Calculated properties

r²SCAN predicts that tetragonal LaAlSi [I-4m2] has an electron occupation of the 5d subshell per lanthanum atom of 2.3, a band center ε_5d − EF of occupied La states of -2.13 eV, an electron occupation of the 4f subshell per lanthanum atom of 0.1, a band center ε_4f − EF of occupied La states of -1.92 eV, an electron occupation of the 3p subshell per aluminum atom of 2.1 and a band center ε_3p − EF of occupied Al states of -2.86 eV.